Calculated properties

r2SCAN shifted to the HSE06 gap gives AuF6Na (space group No. 148) a refractive index at long wavelengths of 1.67, an electronic permittivity of 2.80, a refractive index at 589 nm of 1.71, a birefringence at long wavelengths of 0.012, a birefringence at 589 nm of 0.013 and a Abbe number of 27.

WC predicts that CsH2I (space group No. 59) (+1.6% biaxial strain in the (001) plane) has an energy relative to the unstrained cell of 0.699 meV/atom and a mean in-plane stress, positive in tension of 0.233 GPa.

r2SCAN+U predicts that KO6UW (space group No. 74) has a sizes of spin moments (with spin-orbit coupling, U) of 0.83 μB.

r2SCAN+rVV10 gives Hg3HfTe2F6 (space group P-3m1) an energy of formation of -2.20 eV/atom.

HSE06 + SOC gives As4HgMgSn2 (space group No. 82) a undoped Seebeck coefficient with scattering by density of states (300 K) of -654 μV/K, a undoped Seebeck coefficient with scattering by density of states (600 K) of -304 μV/K and a undoped Seebeck coefficient with scattering by density of states (900 K) of -192 μV/K.

r2SCAN+rVV10 predicts that amorphous Si-Al-O-N (cation ratio Si:Al = 73:27, N/(N+O) = 0.21) (remark: a learned potential made the glass; this method failed its lab check; its conductivities tend to be low) has a Allen-Feldman thermal conductivity (600 K) of 1.29 W/(m K).

r²SCAN predicts that B2O5Sr2 (space group No. 71) has an energy above hull of 91 meV/atom, a cohesive energy of 6.29 eV/atom and a density of 3.25 g/cm³.

r²SCAN predicts that BaGa6Pt4 (space group No. 187) has a field gradient Vzz (Ba) of -7.34 ×10²¹ V/m², a field gradient's asymmetry (Ba) of 0.00, a quadrupole coupling size (Ba) of 41.9 MHz and a highest NQR line (Ba) of 21.0 MHz.

GGA-PBEsol predicts that GaHfMn (space group No. 107) (remark: without LO-TO splitting) has a top optical phonon of 240 cm-1.

r²SCAN gives O12P2SZr2 (space group No. 9) an elastic constant (C44) of 44.9 GPa, an elastic constant (C55) of 44.4 GPa, an elastic constant (C66) of 41.8 GPa, an elastic constant (C15) of -0.3 GPa, an elastic constant (C25) of -16.7 GPa and an elastic constant (C35) of -9.6 GPa.

HISS gives Ga-site Eu (EuGa) in wurtzite GaN (space group No. 186) (1 in 18) (remark: doubtful) a theoretical widest gap near the Fermi level of 3.670 eV. Experiment gives undoped GaN (2H, P63mc) a band gap of 3.4 eV.

r²SCAN gives CrNaSe2 (space group No. 166) (at 300 K) a cubic forces at classical thermal displacements percent of harmonic of 19, a four phonon percent of heat carrying phonons scattering of 16 and a tunnelling percent of conductivity of 2.

HSE06+BSE predicts that fluorite-type F2Sr has a binding energy of the lowest direct exciton of 1.395 eV, an energy of the lowest bright exciton of 7.661 eV and a refractive index at 589 nm with excitons of 1.498. In experiments on it, the refractive index is 1.438 (at 589 nm, 298 K).

r²SCAN gives Ba13Au2 (space group P-1) a bulk modulus of 9 GPa.

r²SCAN gives Li2LaAtO6 (space group R-3) a hole mass (in the ab plane) of 4.5 m_e and a hole mass (along c) of 1.7 m_e.

SCAN+rVV10 gives Sb-site Sn (SnSb) (site 4 of 6) in a sheet of SSb2SeTe (1 in 18) (remark: doubtful: it includes the strain energy of another functional's geometry) a substitution energy of 0.27 eV.

r²SCAN gives BaO6Ta2 (space group No. 12) an energy above hull of 66 meV/atom, a cohesive energy of 7.11 eV/atom, a density of 7.01 g/cm³ and a formation energy with spin-orbit coupling of -3.214 eV/atom. Measurements on BaO6Ta2 (hexagonal, P6/mmm) find a density of 7.65 g/cm³ (experimental density).

r2SCAN with HSE06 band edges predicts that a Zn interstitial (Zn_i) in O4WZn2 (space group No. 15) (in the growth that favours it most) (remark: further charges may be stable) has a formation energy with Fermi level in mid gap of 1.57 eV.

r²SCAN predicts that BaFe2N4Ni2 (space group No. 6) has an energy of formation of -0.27 eV/atom.

r2SCAN+SOC predicts that a neutral Pt-on-Zr antisite defect (Pt_Zr) in PtV3Zr2 (space group No. 194) (36-atom cell, from the pure elements) (remark: doubtful: it includes the strain energy of another functional's geometry) has a defect formation energy of 0.11 eV.

r²SCAN predicts that KC3O4N3 (space group C2/m) has a bulk over shear modulus of 2.53, a longitudinal sound speed of 3.92 km/s, a transverse sound speed of 2.00 km/s, a mean sound speed of 2.24 km/s, a Debye temperature of 286 K and a minimum lattice thermal conductivity of 0.81 W/(m K).

HSE06 + SOC predicts that PdAl (space group P213) has a undoped conductivity over relaxation time (300 K) of 390 ×10¹⁸ per Ω m s, a undoped conductivity over relaxation time (600 K) of 390 ×10¹⁸ per Ω m s and a undoped conductivity over relaxation time (900 K) of 400 ×10¹⁸ per Ω m s.

r²SCAN predicts that MgPt3Ti2 (space group No. 65) has a states at Fermi level with spin-orbit coupling of 0.56 per eV per atom and a cohesive energy with spin-orbit coupling of 5.34 eV/atom.

r2SCAN + SOC gives electrons in InSb2Se (space group C2/m) (remark: The undoped crystal's own electrons and holes change the coefficient by 10 μV/K or more up to 10¹⁹ per cm³ at 300 K, up to 10²⁰ at 600 K and up to 10²⁰ at 900 K, and the second set's often at heavier doping and lower temperature too. Those values, of which some even have their sign reversed, hang on the overlap, and on giving electrons and holes the same relaxation time. r2SCAN can close a real gap. HSE06 gives these bands a gap of 0.17 eV) a highest power factor over relaxation time (300 K) of 11 ×10¹⁰ W/(m K² s), a highest power factor over relaxation time (600 K) of 24 ×10¹⁰ W/(m K² s) and a highest power factor over relaxation time (900 K) of 34 ×10¹⁰ W/(m K² s).